With r²SCAN+SOC, we obtain for the CaMgAu2(110) surface in P4/mmm (12.1 Å film) (remark: doubtful: it includes the strain energy of another functional's geometry) a surface energy γ of 0.78 J/m2.

With DFT (PBEsol), we obtain for the LaNbSi3(11-20) surface in P6_3/mmc (6.2 Å film) a surface energy γ of 1.75 J/m2.

With r2SCAN meta-GGA, we obtain for the LaIr2Ga3(130) surface in Cmcm a surface energy γ of 1.23 J/m2.

Calculations on the Ag6Cu(10-11) surface in R-3 (14.2 Å film) with HSE06 hybrid DFT (remark: doubtful: it includes the strain energy of another functional's geometry) yield a surface energy γ of 0.97 J/m2.

Calculations on the BaAl2Te4(210) surface in P4/nbm with r²SCAN+rVV10 yield a surface energy γ of 0.44 J/m2.

With r2SCAN meta-GGA, we obtain for the Hf2TaGe2(201) surface in P4/mbm a surface energy γ of 2.04 J/m2.

Calculations on the MgBe6N4(10-10) surface in P-3m1 with r2SCAN meta-GGA yield a surface energy γ of 0.45 J/m2.

Calculations on the (010) surface of Ca2CrNbO6 in P21/c (ending in 2 O over Ca) with r²SCAN+U yield a surface energy γ of 1.54 J/m2.

With DFT (PBEsol), we obtain for the Ta2RuPt(100) surface in I4/mmm (6.1 Å film) a surface energy γ of 3.02 J/m2.

Calculations on the (110) surface of CsCeSiS4 in Pnma (ending in S (out of 3 S) over Cs, 2 S (out of 3 S), Si, CeS, CeS, Si and 3 S) with r²SCAN+rVV10 yield a surface energy γ of 0.36 J/m2.

With r²SCAN+rVV10, we obtain for the (101) surface of Zn3Se2S in Cc a surface energy γ of 0.60 J/m2.

Calculations on the (001) surface of BaAu2S2 in I41/amd (ending in half a plane of Au over BaS2) with r²SCAN+rVV10 yield a surface energy γ of 0.65 J/m2.

Calculations on the Ti3RuZn2(110) surface in P4/mmm (10.9 Å film) with HISS (remark: doubtful: it includes the strain energy of another functional's geometry) yield a surface energy γ of 2.29 J/m2.

With r²SCAN+rVV10, we obtain for the K2Ge2SiO7(101) surface in P-42_1m a surface energy γ of 0.82 J/m2.

With r2SCAN meta-GGA, we obtain for the (10-11) surface of CoAl3O6 in R-3 (no spin) a surface energy γ of 2.51 J/m2.

Calculations on the (0001) surface of Mg2V3O8 in P63mc with r2SCAN meta-GGA (remark: may be polar) yield a surface energy γ of 1.17 J/m2.